Task: estimate the r2SCAN result for tetragonal Sr3O(CO4) (I4/mcm).
Answer: nearest neighbours (C–O) 1.41 Å and nearest neighbours (Sr–O) 2.50 Å

Q: What does r2SCAN give for tetragonal Sc2PdZn (P4/mmm)?
A: The nearest neighbours (Sc–Pd) is 2.87 Å and the nearest neighbours (Sc–Zn) is 2.87 Å.

Task: estimate the r2SCAN result for rhombohedral Pt2Cu2Ge (R-3m).
Answer: nearest neighbours (Cu–Cu) 2.42 Å, nearest neighbours (Cu–Ge) 2.53 Å and nearest neighbours (Pt–Ge) 2.54 Å

Q: What does r2SCAN give for monoclinic Li2Ag2Al (C2/m)?
A: The nearest neighbours (Ag–Al) is 2.70 Å and the nearest neighbours (Li–Ag) is 2.71 Å.

Task: estimate the r2SCAN result for RbLiHfS3 (Cmcm).
Answer: nearest neighbours (Li–S) 2.31 Å, nearest neighbours (Hf–S) 2.57 Å and nearest neighbours (Rb–S) 3.33 Å

Q: What does r2SCAN give for Ba2PtCu6Ga (R-3m)?
A: The nearest neighbours (Cu–Ga) is 2.35 Å, the nearest neighbours (Pt–Cu) is 2.54 Å and the nearest neighbours (Ba–Cu) is 3.25 Å.

Q: What does r2SCAN+U give for Fe15O16 (P1)?
A: The nearest neighbours (Fe–O) is 1.92 Å.

Task: estimate the r2SCAN+U result for Cu3Co(PO4)4 (Pm).
Answer: nearest neighbours (P–O) 1.50 Å, nearest neighbours (Cu–O) 1.80 Å and nearest neighbours (Co–O) 1.91 Å

Task: estimate the r2SCAN+U result for monoclinic LiTl2Cr3F12 (C2).
Answer: nearest neighbours (Cr–F) 1.85 Å, nearest neighbours (Li–F) 1.93 Å and nearest neighbours (Tl–F) 2.58 Å

Task: estimate the r2SCAN result for rhombohedral LaRhCuZn (R3m).
Answer: nearest neighbours (Rh–Zn) 2.52 Å, nearest neighbours (Cu–Zn) 2.54 Å and nearest neighbours (La–Cu) 2.90 Å

Q: What does r2SCAN give for monoclinic Sc2Ag8Zn (C2/m)?
A: The nearest neighbours (Ag–Zn) is 2.66 Å, the nearest neighbours (Ag–Ag) is 2.79 Å and the nearest neighbours (Sc–Ag) is 2.83 Å.

Q: What does r2SCAN give for monoclinic CaPu(PO4)2 (C2/m)?
A: The nearest neighbours (P–O) is 1.49 Å, the nearest neighbours (Pu–O) is 2.22 Å and the nearest neighbours (Ca–O) is 2.31 Å.

Q: What does r2SCAN give for rhombohedral CsSn2(AsO4)3 (R-3c)?
A: The nearest neighbours (As–O) is 1.67 Å, the nearest neighbours (Sn–O) is 2.04 Å and the nearest neighbours (Cs–O) is 3.05 Å.

Task: estimate the r2SCAN result for cubic Ru2FeGa (Fm-3m).
Answer: nearest neighbours (Ru–Fe) 2.58 Å and nearest neighbours (Ru–Ga) 2.58 Å

Task: estimate the r2SCAN result for orthorhombic Li2MgSiSe4 (Pmn21).
Answer: nearest neighbours (Si–Se) 2.27 Å, nearest neighbours (Li–Se) 2.51 Å and nearest neighbours (Mg–Se) 2.56 Å

Task: estimate the r2SCAN result for monoclinic Fe3Pt5 (C2/c).
Answer: nearest neighbours (Fe–Pt) 2.62 Å